Calculated properties

* KLuO2 [R-3m, no. 166]: an estimate of Ce³⁺'s light (r2SCAN+U ΔSCF and a learned potential's force constants, scaled to measurement) predicted energy of the 5d–4f luminescence of Ce³⁺ 2.01 eV